DFT results

formula, symmetry, method, electronic part of the relative permittivity (εel), refraction index, double refraction, reflectance in the transparent region below the gap, optical polarizability [Å³ per formula unit]
Ag3Bi3TiSe8, R-3m, HSE06 hybrid DFT, 17.1, 4.13, 1.038, 0.372, 75.9